Formula & Symmetry & Functional & Result \\
\hline
Mo6Fe11C5 & C2/m & r2SCAN & electrons per atom (filled shells, Mo 4d) 5.2; band centre from the Fermi level (filled shells, Mo 4d) -3.25 eV; electrons per atom (filled shells, Fe 3d) 6.6; band centre from the Fermi level (filled shells, Fe 3d) -2.94 eV; electrons per atom (filled shells, C 2p) 3.4; band centre from the Fermi level (filled shells, C 2p) -5.28 eV \\
Ca3GaN3 & Cmce & r2SCAN & electrons per atom (filled shells, Ga 4s) 0.8; band centre from the valence band top (filled shells, Ga 4s) -7.34 eV; electrons per atom (filled shells, Ga 4p) 1.3; band centre from the valence band top (filled shells, Ga 4p) -3.71 eV; electrons per atom (filled shells, N 2p) 4.7; band centre from the valence band top (filled shells, N 2p) -1.35 eV \\